HfCo2Ag in #123, using the HfCo2Cu cell parameters by PBEsol+DMFT -> largest long-lived d-shell local moment in the paramagnetic state 0.316 μB, highest instantaneous on-site magnetic moment of the d electrons 1.396 μB, quasi-particle mass in units of the bare band mass 1.599
Cmcm Ta3N5(001) on Fm-3m BaF2(110) by r²SCAN+rVV10 with HSE06 band edges -> band offset VBM(film) − VBM(substrate) 4.89 eV, band offset CBM(film) − CBM(substrate) -1.71 eV